Computed values

Q: What does HSE06 give for Mg4Se3Te (space group Cm)?
A: The calculated minimum direct band gap is 2.926 eV.

Q: What does RPA, on RPBE's structures give for the (310) surface plane of Pd₄CuGa (space group C2/m, No. 12)?
A: The E_ads(H) from the RPA is -0.46 eV, the RPA adsorption energy of CO is -1.23 eV and the E_ads(H) − E_ads(CO) (RPA) is 0.77 eV.

Q: What does r²SCAN+DMFT at 600 K with a fixed double counting give for Er₄MgMn (space group F4̄3m, No. 216) (double counting: fixed, bands: r2scan, kelvin: 600) (remark: 4f levels left out)?
A: The magnetic-ion PDOS normalized to the total DOS at the poorer DMFT gap edge (0 when the gap is absent or determined by a wide band) is 0.00 %.

Task: estimate the WC result for Cd_Sb in α-Cs₃Sb₂Cl₉ (space group P3̄m1, No. 164) (x_Cd = 25%) (remark: doubtful).
Answer: total spin magnetic moment of the cell 0.001 μ_B and largest local spin magnetic moment μ_spin 0.000 μ_B

Task: estimate the r²SCAN+rVV10 result for Fe (110) [Im3̄m] grown on ScF₃ (110) [Pm3̄m] (remark: this method failed a lab check: work of separation).
Answer: ideal work of separation 0.819 J/m2

Q: What does r²SCAN give for Cm5Nb2O12 (space group C2/m)?
A: The Cm 6d PDOS per atom integrated over occupied states is 1.1, the ε_6d − E_VBM (Cm, occupied states) is -4.57 eV, the Cm 5f PDOS per atom integrated over occupied states is 7.1, the ε_5f − E_VBM (Cm, occupied states) is -2.25 eV, the per-atom electron population of the occupied Nb(4d) states is 2.7 and the occupied Nb 4d band centre relative to the VBM is -5.49 eV.

Q: What does GW (G0W0 from r²SCAN) give for SnHg₃S₄ (space group P4̄3m, No. 215) (biaxial ε∥ = +1%, (001) plane)?
A: The calculated band gap is 0.9 eV.

Task: estimate the r²SCAN result for Ir₅Al₃ (space group Cmmm, No. 65).
Answer: volume 14 Å3/atom

Task: estimate the r²SCAN + SOC result for conduction electrons in ScGa₃N₄ (space group Cm, No. 8).
Answer: (PF/τ)_max (300 K) 1.9 ×10¹⁰ W/(m K² s), (PF/τ)_max (600 K) 5.3 ×10¹⁰ W/(m K² s) and (PF/τ)_max (900 K) 9.5 ×10¹⁰ W/(m K² s)

Q: What does HSE06 + SOC give for LaTe₃ (space group Cmcm, No. 63)?
A: The intrinsic σ/τ along the a axis at 300 K is 1100 ×10¹⁸ per Ω m s, the intrinsic σ/τ along the a axis at 600 K is 1100 ×10¹⁸ per Ω m s and the intrinsic σ/τ along the a axis at 900 K is 1100 ×10¹⁸ per Ω m s.

Q: What does r²SCAN give for Ba₂AgAu (space group P2₁/m, No. 11)?
A: The volume-normalized absorption cross section of a small nanosphere in water (400–700 nm) is 37 μm²/μm³ and the volume-normalized absorption cross section of a small nanosphere in water (700–1350 nm) is 7.9 μm²/μm³.

Q: What does r²SCAN+U give for Mn(SO₄)₂ (space group R3, No. 146)?
A: The band gap pressure coefficient is 94.9 meV/GPa, the calculated band gap volume deformation potential is -5.05 eV, the calculated derivative of the smallest direct gap with respect to ln V is -5.33 eV, the log-log slope of magnetic moment versus volume is 0.71 and the bulk modulus is 53.2 GPa.

Q: What does GGA-PBEsol give for Rb₂Cu₂HfS₄ (space group C222, No. 21)?
A: The static dielectric constant ε0 is 9.

Task: estimate the HSE06 result for LiGdNiSn (space group F4̄3m, No. 216).
Answer: calculated direct band gap 1.11 eV and calculated band gap with SOC 0.55 eV

Q: What does r²SCAN give for MnIn₄SnS₈ (space group R3m, No. 160)?
A: The bare plasma frequency ωpl is 1.56 eV, the root-mean-square Fermi velocity is 5.27 ×10⁵ m/s, the electrical resistivity times electron MFP is 111 ×10⁻¹⁶ Ω m², the ωp,min is 1.50 eV, the max. plasma freq. is 1.59 eV and the best-axis ρλ is 106 ×10⁻¹⁶ Ω m².

Task: estimate the DD-RSH-CAM result for MgIn₂Se₄ (space group Fd3̄m, No. 227).
Answer: calculated minimum direct band gap 2.062 eV

Task: estimate the r²SCAN result for Hf₂ZrRh (space group P4/mmm, No. 123).
Answer: interband ε2 at 0.5 eV 78, interband ε2 at 0.75 eV 56, interband ε2 at 1 eV 40, interband ε2 at 1.25 eV 28, interband ε2 at 1.5 eV 28 and interband ε2 at 2 eV 23

Task: estimate the r²SCAN+rVV10 result for Pnma Ni2Si(001) on C2/m TaSb2(20-1).
Answer: ideal work of separation 2.29 J/m2, minimum interfacial distance 2.43 angstrom and work function of the film minus that of the substrate -0.30 eV

Q: What does HSE06+D3(BJ) give for Ga2Sb2Se3Te3 (space group P2/m)?
A: The density of states N(E) averaged over approximately EF ± 0.2 eV is 0.351 states/eV per atom.

Q: What does BEEF-vdW give for Ti3Ni2Ga (space group P4/mmm)?
A: The calculated band gap is 0.0 eV.

Task: estimate the r²SCAN result for Pd4Pt2Bi (space group C2/m).
Answer: reflectance at 450 nm 60 %, reflectance at 550 nm 63 %, reflectance at 633 nm 66 % and reflectance at 650 nm 67 %

Task: estimate the r²SCAN+rVV10 result for MgPSeS₂ (space group C2/m, No. 12).
Answer: band gap pressure coefficient -50.8 meV/GPa, calculated band gap volume deformation potential 1.15 eV, calculated derivative of the smallest direct gap with respect to ln V 1.07 eV and bulk modulus 22.6 GPa

Q: What does HSE06 give for CsRbMg₂Sb₂ (space group P4mm, No. 99)?
A: The harmonic mean of the directional hole effective masses is 0.490 m_0, the GH is 12.51 GPa, the Young's modulus (Voigt–Reuss–Hill average) is 30.70 GPa, the elastic modulus C11 is 49.43 GPa, the elastic modulus C12 is 6.90 GPa and the elastic modulus C13 is 10.68 GPa.

Q: What does rev-vdW-DF2 give for an atomically thin sheet of GeSb₂Te₄ (space group Pbam, No. 55) (2 ML)?
A: The energy of cleavage is 0.4 J/m2.